{"compound": "BiNbO4", "space_group": "P-1", "method": "DFT-r2SCAN", "net magnetization [Bohr magnetons per atom]": 0.0}
{"compound": "CaNi", "space_group": "P63/mmc", "method": "r²SCAN+rVV10", "net magnetization [Bohr magnetons per atom]": 0.1}
{"compound": "gold chromium telluride (AuCr2Te4)", "space_group": "Fd-3m", "method": "r²SCAN+rVV10", "net magnetization [Bohr magnetons per atom]": 0.8}
{"compound": "niobium iron phosphide (NbFeP)", "space_group": "Pnma", "system": "(0 1 0) face, 7.1-Å-thick slab", "method": "DFT-PBEsol", "net magnetization [Bohr magnetons per atom]": 0.2}